{"compound": "triclinic Cu6 Ni1", "space_group": "P-1", "method": "GFN1-xTB (tight binding)", "unit cell volume [Å³]": 95.69, "number of formula units Z": 1}
{"compound": "monoclinic Mg1 O2 Zn1", "space_group": "Pm", "method": "r²SCAN", "unit cell volume [Å³]": 141.9, "number of formula units Z": 3}